First-principles data

Within r2SCAN meta-GGA, Al1 Ta6 W1 [Pm-3, cubic] is found to have an unscreened free-carrier plasma energy ħω_p of 3.15 eV, a lowest volume plasmon energy Ep of 21.53 eV, a −Re(ε)/Im(ε) at a wavelength of 633 nm of 0.26, a solar absorptivity of the opaque material of 35 %, a T_vis of a 10 nm film of 19 % and an average interband ε₂ between 800 and 2500 nm of 68.